r2SCAN+rVV10 gives TlReO4 (Pnma) a total spin moment of 0.00 μB/formula unit.
PBE+U predicts that GdHg4LaRh2 (No. 63) (remark: another spin order may be lower) has a total spin moment of 7.2 μB/formula unit.
v2-sregTM gives Ni3Sn-type Mn3Sn (remark: other calculations of this phase find no net moment) a total spin moment of 10.29 μB/formula unit.
GGA-PBE gives CuRh2 (No. 140) (remark: another spin order may be lower) a total spin moment of 1.66 μB/formula unit.
r²SCAN predicts that Sc5Tl4 (No. 193) (remark: the magnetic order is undecided) has a total spin moment of 0.93 μB/formula unit.
r2SCAN+rVV10 gives K2CuBi (Cmcm) a total spin moment of 0.00 μB/formula unit.
HSE gives Pb2O3 (R-3) a total spin moment of 0.00 μB/formula unit.
r²SCAN predicts that FeInRh2 (No. 123) has a total spin moment of 0.00 μB/formula unit.
OFR2 predicts that iron telluride (No. 225) (remark: not the ground state) has a total spin moment of 2.96 μB/formula unit.
PBE0 gives Li2WO4 (Fd-3m) a total spin moment of 0.00 μB/formula unit.
HSEsol gives Mg13GeTe7Se7 (R3) a total spin moment of 0.00 μB/formula unit.
r²SCAN predicts that PtSiS (Pbca) has a total spin moment of 0.00 μB/formula unit.
GGA-PBE predicts that CoHf2 (No. 140) has a total spin moment of 0.00 μB/formula unit.
HSEsol gives CsCl-type CoSi (Pm-3m) a total spin moment of 0.93 μB/formula unit.
r2SCAN+rVV10 predicts that wakefieldite (yttrium orthovanadate) has a total spin moment of 0.00 μB/formula unit.
r²SCAN predicts that CuMnTi2 (No. 225) has a total spin moment of 0.00 μB/formula unit.
HSE predicts that B2GeO13Sb4Si (No. 1) has a total spin moment of 0.00 μB/formula unit.
r²SCAN predicts that V3GaC2 (P63/mmc) has a total spin moment of 0.00 μB/formula unit.
r²SCAN predicts that Fe3Nb2V (No. 166) has a total spin moment of 0.00 μB/formula unit.
r²SCAN predicts that Y2Ge (Amm2) has a total spin moment of 0.58 μB/formula unit.
r2SCANh predicts that Ca7Ga16PdS16Se16 (No. 3) has a total spin moment of 0.00 μB/formula unit.
GGA-PBE predicts that Na2RbS4Sb (No. 121) has a total spin moment of 0.00 μB/formula unit.
r2SCAN+U predicts that Ba2CoO6U (No. 225) has a total spin moment of 0.00 μB/formula unit.
DFT-LDA gives NbCo2 (Fd-3m) a total spin moment of 0.00 μB/formula unit.
GGA-PBE predicts that Sc2Cu2Be15 (R-3m) has a total spin moment of 0.00 μB/formula unit.
r2SCAN+rVV10 gives F3MnOSb (No. 2) a total spin moment of 0.00 μB/formula unit.
HSE gives ilmenite-type zinc metagermanate a total spin moment of 0.00 μB/formula unit.
GGA-PBEsol predicts that Li2MgPb (No. 216) has a total spin moment of 0.00 μB/formula unit.
r²SCAN gives rock-salt YN (Fm-3m) a total spin moment of 0.00 μB/formula unit.
r²SCAN predicts that strontium metasilicate (No. 8) has a total spin moment of 0.00 μB/formula unit.
r²SCAN gives Fe5GeMn6 (No. 71) (remark: another spin order may be lower) a total spin moment of 35.49 μB/formula unit.
GGA-PBE gives UBi (Pm-3m) a total spin moment of 3.0 μB/formula unit.